Simulation summary

Formula  Symmetry  Theory  Result
CsCoCrCl6  C2, No. 5  r²SCAN+U+rVV10  first-neighbor distance r(Cr–Cl) 2.36 angstrom; first-neighbor distance r(Co–Cl) 2.44 angstrom; first-neighbor distance r(Cs–Cl) 3.41 angstrom
C13H8F2N4S  C2/c, No. 15  r²SCAN+rVV10  first-neighbor distance r(C–H) 1.08 angstrom; shortest N–N bond length 1.31 angstrom; first-neighbor distance r(C–F) 1.34 angstrom; first-neighbor distance r(C–N) 1.37 angstrom; shortest C–C bond length 1.38 angstrom; first-neighbor distance r(C–S) 1.69 angstrom